DFT results

Formula	Symmetry	Theory	Result
Li2FeF5	C2/c, monoclinic	r2SCAN+U	volume of the conventional unit cell 334.4 Å³; number of formula units Z 4
TiNb5Si3	R3	DFT-PBEsol	volume of the conventional unit cell (hexagonal axes, Z = 3) 461.2 Å³; volume per atom 17.08 Å³
CsCdSb	P63/mmc, hexagonal	DFT-r2SCAN	volume of the conventional unit cell (6 atoms) 245.3 Å³; volume per atom 40.89 Å³
HfZr3O8	Pmmm, orthorhombic	DFT-PBE	volume of the conventional unit cell 132.7 Å³; number of atoms in the cell 12; volume per atom 11.06 Å³